Simulation summary

SbO(PO₄) (C2/c); r2SCAN+rVV10; volumetric mass density: 4.49 g/cm^3; energy relative to competing phases: -105 meV/atom; E_coh: 4.93 eV atom⁻¹